1. Co3Cu2Al8 [Cmmm]: r2SCAN real part of the dielectric function at 633 nm -2.5, ε2 at 633 nm 13
2. NiAl2 [I4/mmm]: r2SCAN L* value 75, a* 1, b* value 15, C* (CIELAB color) 15